First-principles data

[HSE06] hexagonal NaSrAs (No. 189): volume of the unit cell = 243.8 Å³, number of formula units Z = 3, volume per atom = 27.09 Å³
[PET-MAD-S 1.6 (machine-learned potential)] tetragonal InGaAl2P4 (No. 115): volume of the unit cell = 173.3 Å³, number of formula units Z = 1
[r2SCAN] hexagonal PdMg5 (No. 189): volume of the unit cell (6 atoms) = 116.6 Å³, volume per atom = 19.44 Å³
[r2SCAN] cubic FrCdI3 (No. 221): volume of the unit cell (Z = 1) = 215.6 Å³, volume per atom = 43.13 Å³
[r2SCAN] hexagonal FrGaGe (No. 187): volume of the unit cell (3 atoms) = 100.4 Å³, volume per atom = 33.47 Å³
[r2SCAN+rVV10] MnS (P42/mnm): volume of the unit cell = 174.5 Å³, number of atoms in the cell = 8
[r2SCAN] orthorhombic FeNiPd (No. 44): volume of the unit cell = 75.96 Å³, number of formula units Z = 2
[r2SCAN+rVV10] monoclinic Hf3S5 (No. 12): volume of the unit cell (Z = 4) = 655.0 Å³
[r2SCAN+U+rVV10] monoclinic CsCuFe2Br8 (No. 12): volume of the unit cell = 769.9 Å³, number of formula units Z = 2
[TPSS] orthorhombic BaPb3S4 (No. 65): volume of the unit cell (Z = 2) = 451.1 Å³, volume per atom = 28.19 Å³
[r2SCAN] RhCd (P213): volume of the unit cell (Z = 4) = 134.6 Å³
[MS2] tetragonal Na2HI (No. 123): volume of the unit cell (4 atoms) = 109.1 Å³